DFT results

At the r2SCAN + SOC level, electrons in Li7TaO6 (space group R3) (remark: The electrons are so heavy that they may hop rather than move in bands, which the calculation assumes) shows a thermopower at 900 K for a doping level of 1e+18 cm⁻³ of -855 uV/K, a thermopower at 900 K for a doping level of 1e+19 cm⁻³ of -656 uV/K, a thermopower at 900 K for a doping level of 1e+20 cm⁻³ of -458 uV/K and a thermopower at 900 K for a doping level of 1e+21 cm⁻³ of -257 uV/K.